Computed values

Q: What does r²SCAN give for LuNiCd7 intermetallic [Cmcm, #63]?
A: The E_f is -0.12 eV per atom.

Q: What does r²SCAN give for Li2Be3Si (lithium beryllium silicide) [R-3m, #166]?
A: The E_f is 0.00 eV per atom.

Q: What does r²SCAN give for Ag3AuS2 (silver gold sulfide) [I4_132, #214]?
A: The E_f is -0.13 eV per atom.

Q: What does r²SCAN give for RbInH [R-3m]?
A: The E_f is -0.27 eV per atom.

Q: What does r²SCAN give for SrFe2S3 (strontium iron sulfide) [Pm, #6]?
A: The E_f is -1.15 eV per atom.

Task: estimate the GGA-PBEsol result for La2PdSi6 (lanthanum palladium silicide) [Amm2, #38].
Answer: E_f -0.54 eV per atom

Task: estimate the r²SCAN result for ordered Na0.5Li0.5MgF3 [R3, #146].
Answer: E_f -3.51 eV per atom

Task: estimate the r2SCAN+U result for Na4Ni3Sb2O10 [C2/m].
Answer: E_f -1.70 eV per atom

Q: What does r2SCAN+rVV10 give for 1T-Nb2CS2 [P-3m1, #164]?
A: The E_f is -1.00 eV per atom.

Q: What does r²SCAN give for Lu4Zr3O12 (lutetium zirconium oxide) [R3, #146]?
A: The E_f is -3.80 eV per atom.

As measured, Sm2O3 (phase not stated) has a formation enthalpy of -3.763 eV/atom (298 K, combustion calorimetry).
Task: estimate the r²SCAN result for samaria [P6_3, #173].
Answer: E_f -3.29 eV per atom

Task: estimate the r2SCAN+D4 result for Nb2CSe2 [R-3m, #166].
Answer: E_f -0.89 eV per atom